Calculated properties

When Ti2PTe (space group R3m) is calculated with DFT (r2SCAN), the Drude plasma energy ħΩ_p is 3.85 eV, the vF,rms is 4.01 ×10⁵ m/s, the product of resistivity and mean free path is 13.7 ×10⁻¹⁶ Ω m², the smallest principal plasma frequency is 3.79 eV, the ωp,max is 3.98 eV and the ρ0λ along the best axis is 12.9 ×10⁻¹⁶ Ω m².
When PbTh2N2 (space group I4/mmm) is calculated with DFT (r2SCAN), the EFG tensor eigenvalue Vzz for N is 0.44 ×10²¹ V/m², the ηQ(N) is 0.00, the unsigned quadrupole coupling constant (QCC) of N is 0.218 MHz and the max. NQR freq. (N) is 0.163 MHz.